{"formula": "Ba2LaNbO6", "sg": "C2/m", "xc": "DFT (r2SCAN)", "G-modulus [GPa]": 44, "modulus of elasticity in tension [GPa]": 119}
{"formula": "Sr2MgPt2Sn3", "sg": "Cm", "xc": "DFT (r2SCAN)", "G-modulus [GPa]": 33.5, "modulus of elasticity in tension [GPa]": 84.3, "negative ratio of transverse to axial strain": 0.26, "density ρ [g/cm3]": 7.99, "hydrostatic bulk modulus [GPa]": 55.3, "universal elastic anisotropy index": 0.76}
{"formula": "NaAu2Zn3", "sg": "P6/mmm", "xc": "DFT (r2SCAN)", "G-modulus [GPa]": 25, "modulus of elasticity in tension [GPa]": 67}
{"formula": "In24ReAs7Se24", "sg": "P1", "xc": "r2SCAN+rVV10", "G-modulus [GPa]": 18, "modulus of elasticity in tension [GPa]": 46}
{"formula": "PbTeF6", "sg": "P2_1/c", "xc": "DFT (r2SCAN)", "G-modulus [GPa]": 15.8, "modulus of elasticity in tension [GPa]": 39.1, "negative ratio of transverse to axial strain": 0.24, "density ρ [g/cm3]": 6.08, "hydrostatic bulk modulus [GPa]": 23.8, "universal elastic anisotropy index": 0.55, "experiment": "PbTeF6 (phase not stated): density = 6.04 g/cm³ (powder, monoclinic, calculated from lattice parameters)"}
{"formula": "Hf4SnC2Te", "sg": "P-6m2", "xc": "DFT (r2SCAN)", "G-modulus [GPa]": 98.9, "modulus of elasticity in tension [GPa]": 242, "negative ratio of transverse to axial strain": 0.23, "density ρ [g/cm3]": 11.7, "hydrostatic bulk modulus [GPa]": 147, "universal elastic anisotropy index": 0.02}
{"formula": "Sm2RuOs3", "sg": "P63/mmc", "xc": "DFT (r2SCAN)", "G-modulus [GPa]": 39, "modulus of elasticity in tension [GPa]": 109}
{"formula": "Ti3NiO", "sg": "Cmcm", "xc": "DFT (r2SCAN)", "G-modulus [GPa]": 93.2, "modulus of elasticity in tension [GPa]": 240, "negative ratio of transverse to axial strain": 0.29, "density ρ [g/cm3]": 5.75, "hydrostatic bulk modulus [GPa]": 188, "universal elastic anisotropy index": 0.11}
{"formula": "Y4BiN3", "sg": "P6_3/mmc", "xc": "DFT (r2SCAN)", "G-modulus [GPa]": 69.9, "modulus of elasticity in tension [GPa]": 176, "negative ratio of transverse to axial strain": 0.26, "density ρ [g/cm3]": 7.06, "hydrostatic bulk modulus [GPa]": 124, "universal elastic anisotropy index": 0.01}
{"formula": "KScMo2O8", "sg": "P-3m1", "xc": "DFT (r2SCAN)", "G-modulus [GPa]": 20.2, "modulus of elasticity in tension [GPa]": 51.1, "negative ratio of transverse to axial strain": 0.27, "density ρ [g/cm3]": 3.22, "hydrostatic bulk modulus [GPa]": 31.5, "universal elastic anisotropy index": 1.0, "experiment": "density = 3.22 g/cm³ (directly measured density)"}
{"formula": "Mn2Pd3", "sg": "Cmmm", "xc": "DFT (r2SCAN)", "G-modulus [GPa]": 65, "modulus of elasticity in tension [GPa]": 171}
{"formula": "CaZr4Rh5", "sg": "P4/mmm", "xc": "DFT (r2SCAN)", "G-modulus [GPa]": 39.4, "modulus of elasticity in tension [GPa]": 107, "negative ratio of transverse to axial strain": 0.35, "density ρ [g/cm3]": 8.31, "hydrostatic bulk modulus [GPa]": 122, "universal elastic anisotropy index": 0.10}